Calculated properties

Compound & Symmetry & Method & Bulk modulus K [GPa] \\
\hline
niobium diarsenide (NbAs$_{2}$) & #12 & PET-OMAD-S (machine-learned potential) & 124 \\